First-principles data

Neutral antisite As on the N sublattice (AsN) (site 2 of 3) in Ga2NAs (Pm) (24-site supercell, all Δμ = 0 relative to the elemental phases) was studied in r2SCAN+D3(BJ), where its E_f equals -0.54 eV.

iron oxide (Fe5O8) (C2/m) was studied in r2SCAN+U, where its E above hull equals 83 meV atom⁻¹ and its density ρ equals 4.82 g/cm^3.